At the PBE level, PtAg in P4/mmm, #123 shows a unit cell volume of 33.08 Å³ and a number of formula units Z of 1.

At the r2SCAN level, ScPtSi in P-62m shows a unit cell volume (9 atoms) of 145.8 Å³ and a volume per atom of 16.20 Å³.

At the r2SCAN level, Zr2Ge2SO in P4mm shows a conventional cell volume of 96.98 Å³, a number of atoms in the cell of 6 and a volume per atom of 16.16 Å³.

According to r2SCAN, InN in P3m1 has a cell volume (Z = 2) of 57.80 Å³ and a volume per atom of 14.45 Å³.

According to r²SCAN+rVV10, AlGaHgSe₄ in I-4, #82 has a volume of the conventional unit cell of 353.5 Å³ and a number of formula units Z of 2.

At the r2SCAN level, AgCe₃SiS₇ in P6₃, #173 shows a unit cell volume (24 atoms) of 541.2 Å³.

At the r2SCAN level, Rb2Na2ZnP2 in R-3m shows a unit cell volume (hexagonal axes, 21 atoms) of 669.9 Å³ and a volume per atom of 31.90 Å³.

According to revPBE, PdPt in I4₁/amd, #141 has a unit cell volume of 124.8 Å³ and a number of formula units Z of 4.

According to PBE, In₂Na₃Cl₅ in C2/m, #12 has a unit cell volume of 544.4 Å³ and a number of atoms in the cell of 20.

According to LDA, GaInSeTe in Cm, #8 has a unit cell volume of 205.4 Å³ and a number of formula units Z of 2.

According to PBEsol, MoWTi₂C₄ in R3m, #160 has a unit cell volume (hexagonal axes) of 240.6 Å³, a number of atoms in the cell of 24 and a volume per atom of 10.02 Å³.

According to MACE-MPA-0 (machine-learned potential), Fe₆PtMn in P4/mmm, #123 has a cell volume V (8 atoms) of 97.05 Å³ and a volume per atom of 12.13 Å³.

According to r²SCAN+rVV10, Bi₄Mg₆Ba in I4/mmm, #139 has a unit cell volume of 658.2 Å³, a number of formula units Z of 2 and a volume per atom of 29.92 Å³.

According to PBE, cubic gallium antimonide has a unit-cell volume of 239.6 Å³ and a number of formula units Z of 4.

At the r2SCAN level, Al₃Ga₄AuSr₂ in P-4m2, #115 shows a cell volume V (Z = 1) of 211.5 Å³.

At the PBEsol level, ZrSc₂SrO₆ in P-3m1, #164 shows a unit-cell volume of 134.2 Å³ and a number of atoms in the cell of 10.